First-principles data

When Zr5C4N (R-3m) is calculated with r²SCAN, harmonic, the r2SCAN phonon entropy Sph(298 K) is 173 J/(mol K), the r2SCAN maximum zone-center phonon frequency without the nonanalytic correction is 661 cm-1, the max. imag. phonon freq. (r2SCAN, listed as negative, 0 if none) is 0 cm-1, the lowest zone-center optical phonon frequency from r2SCAN (imaginary modes shown as negative) is 102 cm-1, the mode-averaged phonon frequency ω_avg from the r2SCAN meta-GGA is 367 cm-1 and the r2SCAN ZPE is 68.2 meV per atom.
We ran PET-MAD, harmonic, on a structure that the potential relaxed and DFT didn't on La3Rh2Pt (P63/mmc) (at: M) and found that its upper-to-lower edge frequency ratio of the lowest phonon band gap (machine-learning potential, 1 if no gap) is 1, its zero-point vibrational energy (ZPVE) from a machine-learning interatomic potential is 18.3 meV per atom, its S_vib (298 K, MLIP) is 270.6 J/(mol K) and its ML-potential lowest phonon wavenumber at q = M (negative for an imaginary mode) is 54 cm-1.
When Zn8Se7S (F-43m) is calculated with DFT (r2SCAN), the volume V at T = 300 K is 22.52 Å3/atom, the theoretical density at a temperature of 300 K is 5.11 g/cc, the static-lattice bulk modulus is 67 GPa, the modulus of hydrostatic compression at a temperature of 0 K is 66 GPa, the modulus of hydrostatic compression at a temperature of 300 K is 65 GPa and the constant-pressure heat capacity at 300 K is 379 J/(mol K).
When Na4Y3PaSe8 (R-3m) is calculated with r²SCAN+rVV10, the energy above the convex hull is 25 meV per atom, the cohesive energy of the solid is 4.73 eV atom⁻¹, the DOS at EF is 0.33 per eV per atom, the γ_band is 12.5 mJ/(mol K²), the density is 5.00 g/cc and the ΔHf (incl. SOC) is -1.852 eV atom⁻¹.
We ran DFT (r2SCAN) on Sc6SiAs2Te3 (C2/m) and found that its energy above the convex hull is 25 meV per atom, its cohesive energy of the solid is 4.83 eV atom⁻¹, its DOS at EF is 0.40 per eV per atom, its γ_band is 11.3 mJ/(mol K²), its density is 5.00 g/cc and its ΔHf (incl. SOC) is -1.374 eV atom⁻¹.
We ran PBEsol+DMFT on Zr2PdGe2 (P4/mbm) and found that its Sommerfeld coefficient γ is 6.750 mJ/(mol K²).
When EuUO4 (R-3m) is calculated with DFT (r2SCAN), the energy above the convex hull is 0.0 meV per atom, the cohesive energy of the solid is 6.73 eV atom⁻¹, the DOS at EF is 0.78 per eV per atom, the γ_band is 10.98 mJ/(mol K²), the density is 9.48 g/cc and the ΔHf (incl. SOC) is -3.597 eV atom⁻¹.
We ran DFT (r2SCAN) on Sr6PtAg2 (P21/c) and found that its energy above the convex hull is 22 meV per atom, its cohesive energy of the solid is 2.83 eV atom⁻¹, its DOS at EF is 0.63 per eV per atom, its γ_band is 13.32 mJ/(mol K²), its density is 4.42 g/cc and its ΔHf (incl. SOC) is -0.351 eV atom⁻¹.
We ran PBEsol+DMFT on NbPdZn2 (P4/mmm) and found that its Sommerfeld coefficient γ is 4.704 mJ/(mol K²).
We ran DFT (r2SCAN) on CuSeO4 (P-1) and found that its lattice vibrational entropy at 50 K is 13.8 J/(mol K), its lattice vibrational entropy at 100 K is 37.8 J/(mol K), its lattice vibrational entropy at 200 K is 85.2 J/(mol K), its lattice vibrational entropy at 298 K is 124.2 J/(mol K), its lattice vibrational entropy at 600 K is 210.6 J/(mol K) and its lattice vibrational entropy at 1000 K is 282.6 J/(mol K).
When Ni8P (I4/mmm) is calculated with DFT (r2SCAN), the energy above the convex hull is 92 meV per atom, the cohesive energy of the solid is 4.61 eV atom⁻¹, the DOS at EF is 0.82 per eV per atom, the γ_band is 17.37 mJ/(mol K²) and the density is 8.87 g/cc.
We ran PET-OMAD-S (machine-learned potential) on ordered Sc0.5Al0.5N (Pmmm) and found that its minimum optical phonon frequency ω_min at the Γ point (imaginary modes negative) is 159.3 cm-1, its average linear CTE at 300 K is 9.448 ppm/K, its Grüneisen constant γ at 300 K is 2.030, its heat capacity Cp at 300 K is 36.96 J/(mol K) and its S(298.15 K) is 29.10 J/(mol K).
We ran DFT (r2SCAN) on YNiRuGe2 (I-4m2) and found that its energy above the convex hull is 26 meV per atom, its cohesive energy of the solid is 5.25 eV atom⁻¹, its DOS at EF is 0.45 per eV per atom, its γ_band is 5.35 mJ/(mol K²) and its density is 7.84 g/cc.
When MnRh2Cu (P4/mmm) is calculated with DFT (r2SCAN), the energy above the convex hull is 70 meV per atom, the cohesive energy of the solid is 4.65 eV atom⁻¹, the DOS at EF is 1.06 per eV per atom, the γ_band is 10.00 mJ/(mol K²) and the density is 10.23 g/cc.
We ran DFT (r2SCAN) on Hg3AsS4Br (P63mc) and found that its lattice vibrational entropy at 50 K is 91.8 J/(mol K), its lattice vibrational entropy at 100 K is 177.3 J/(mol K), its lattice vibrational entropy at 200 K is 297.9 J/(mol K), its lattice vibrational entropy at 298 K is 378.9 J/(mol K), its lattice vibrational entropy at 600 K is 530.1 J/(mol K) and its lattice vibrational entropy at 1000 K is 643.5 J/(mol K).
When Ca2LaSb2 (P-3m1) is calculated with r²SCAN+rVV10, the energy above the convex hull is 96 meV per atom, the cohesive energy of the solid is 4.02 eV atom⁻¹, the DOS at EF is 0.68 per eV per atom, the γ_band is 8.00 mJ/(mol K²), the density is 4.52 g/cc and the ΔHf (incl. SOC) is -1.169 eV atom⁻¹.
When Ba5Ga3Al2Sn (P-6m2) is calculated with DFT (r2SCAN), the energy above the convex hull is 27 meV per atom, the cohesive energy of the solid is 3.19 eV atom⁻¹, the DOS at EF is 0.41 per eV per atom, the γ_band is 10.8 mJ/(mol K²), the density is 4.94 g/cc and the ΔHf (incl. SOC) is -0.536 eV atom⁻¹.
We ran DFT (r2SCAN) on Zr3RuO (Cmcm) and found that its energy above the convex hull is 50 meV per atom, its cohesive energy of the solid is 6.67 eV atom⁻¹, its DOS at EF is 0.49 per eV per atom, its γ_band is 5.80 mJ/(mol K²) and its density is 7.73 g/cc.
We ran DFT (r2SCAN) on NiIn co-doped with Pd (1 of 12 Ni sites) and Pb (1 of 12 In sites) and found that its volume change relative to the constituent elements is -7.23 %, its formation enthalpy is -0.225 eV/atom and its decomposition energy (compound minus competing phases) is 0.0098 eV/atom.
We ran PBEsol+DMFT on a (110)-oriented La2Fe2P2N surface (C2/m) (6.9 Å film) and found that its Sommerfeld coefficient γ is 23.415 mJ/(mol K²).
We ran DFT (r2SCAN) on Ba2MgPd4Ga3 (P-4m2) and found that its energy above the convex hull is 43 meV per atom, its cohesive energy of the solid is 3.75 eV atom⁻¹, its DOS at EF is 0.50 per eV per atom, its γ_band is 11.9 mJ/(mol K²) and its density is 7.15 g/cc.
When glassy Al0.67Y0.33O1.5 is calculated with r²SCAN+rVV10 (remark: a learned potential made the glass), the phonon contribution to the entropy at 300 K is 1.94 k_B per atom and the phonon zero-point energy is 80.8 meV per atom.
When ordered ZnTe0.25Se0.75 (P-43m) is calculated with r²SCAN+rVV10, the constant-volume heat capacity at 50 K is 17.4 J/(mol K), the constant-volume heat capacity at 100 K is 34.0 J/(mol K), the constant-volume heat capacity at 200 K is 44.8 J/(mol K), the constant-volume heat capacity at 298 K is 47.4 J/(mol K), the constant-volume heat capacity at 600 K is 49.2 J/(mol K) and the constant-volume heat capacity at 1000 K is 49.6 J/(mol K).
We ran DFT (r2SCAN) on molybdenum diphosphide (MoP2) (C2/m) and found that its minimum optical phonon frequency ω_min at the Γ point (imaginary modes negative) is 187.8 cm-1, its average linear CTE at 300 K is 6.454 ppm/K, its Grüneisen constant γ at 300 K is 1.467, its heat capacity Cp at 300 K is 64.71 J/(mol K) and its S(298.15 K) is 62.01 J/(mol K).
We ran DFT (r2SCAN) on SrAgAl2 (R3m) and found that its energy above the convex hull is 61 meV per atom, its cohesive energy of the solid is 3.20 eV atom⁻¹, its DOS at EF is 0.38 per eV per atom, its γ_band is 3.64 mJ/(mol K²) and its density is 4.15 g/cc.
When a film, in (001) orientation, of Hf4VC5 (about 11 Å thick ({100} on the underlying cubic axes), with Si for the outermost C) is calculated with PBEsol+DMFT, the Sommerfeld coefficient γ is 11.67 mJ/(mol K²).
We ran DFT (r2SCAN) on La2Pd3PtIn2 (P3m1) and found that its energy above the convex hull is 18 meV per atom, its cohesive energy of the solid is 4.73 eV atom⁻¹, its DOS at EF is 0.46 per eV per atom, its γ_band is 8.72 mJ/(mol K²), its density is 9.60 g/cc and its ΔHf (incl. SOC) is -0.895 eV atom⁻¹.
When SrO (Fm-3m) is measured, the heat capacity is 10.67 cal/(mol K) (298 K). When rock-salt strontium oxide (SrO) is calculated with r²SCAN, quasi-harmonic to first order, at constant pressure, with the electrons' part, if any, the r2SCAN isobaric heat capacity at 300 K is 45.6 J/(mol K).
We ran PBEsol+DMFT on a (0001)-oriented IrPt3Ni3 surface (R-3) (8.6 Å film) and found that its Sommerfeld coefficient γ is 51.835 mJ/(mol K²).
We ran DFT (r2SCAN) on CaNbSi2O7 (C2) and found that its lattice vibrational entropy at 50 K is 9 J/(mol K), its lattice vibrational entropy at 100 K is 38 J/(mol K), its lattice vibrational entropy at 200 K is 111 J/(mol K), its lattice vibrational entropy at 298 K is 176 J/(mol K), its lattice vibrational entropy at 600 K is 327 J/(mol K) and its lattice vibrational entropy at 1000 K is 456 J/(mol K).
When Hf7N8 (P-1) is calculated with DFT (r2SCAN), the energy above the convex hull is 0.0 meV per atom, the cohesive energy of the solid is 7.43 eV atom⁻¹, the DOS at EF is 0.20 per eV per atom, the γ_band is 7.2 mJ/(mol K²), the density is 12.39 g/cc and the ΔHf (incl. SOC) is -1.902 eV atom⁻¹.
We ran DFT (r2SCAN) on rhodium phosphate (RhPO4) (Imma) and found that its constant-volume heat capacity at 50 K is 8.4 J/(mol K), its constant-volume heat capacity at 100 K is 31.2 J/(mol K), its constant-volume heat capacity at 200 K is 69.6 J/(mol K), its constant-volume heat capacity at 298 K is 94.8 J/(mol K), its constant-volume heat capacity at 600 K is 129.0 J/(mol K) and its constant-volume heat capacity at 1000 K is 141.0 J/(mol K).